Computed values

We ran HISS on TiNi2Si2 (I4/mmm) and found that its density of states within about 0.2 eV of the Fermi level is 0.451 states/eV per atom.
When SrPt2B2C (I4/mmm) is calculated with r2SCAN+rVV10, the density of states within about 0.2 eV of the Fermi level is 0.134 states/eV per atom.
We ran optB88-vdW on the SrCuGe(100) surface (I41md, no. 109) (slab thickness = 8.6 Å) and found that its density of states within about 0.2 eV of the Fermi level is 0.568 states/eV per atom.
We ran DFT-LDA on Y3InO (Pm-3m, no. 221) (cell parameters taken from Y3AlO) and found that its density of states within about 0.2 eV of the Fermi level is 0.472 states/eV per atom.